ferroelectric lithium metaniobate | DFT-r2SCAN | mean α_L (1000 K) 16.0 10⁻⁶/K
elemental rhodium | DFT-r2SCAN | mean α_L (1000 K) 9.5 10⁻⁶/K | mean α_L (1300 K) 9.7 10⁻⁶/K
BaSr3O4 (space group Cmmm) | DFT-r2SCAN | mean α_L (100 K) 8.3 10⁻⁶/K | mean α_L (200 K) 12.3 10⁻⁶/K | mean α_L (300 K) 13.5 10⁻⁶/K | mean α_L (400 K) 13.9 10⁻⁶/K | mean α_L (500 K) 14.2 10⁻⁶/K | mean α_L (700 K) 14.4 10⁻⁶/K
hexagonal ruthenium boride Ru2B3 (space group P6_3/mmc) | DFT-r2SCAN | mean α_L (1000 K) 7.1 10⁻⁶/K | mean α_L (1300 K) 7.2 10⁻⁶/K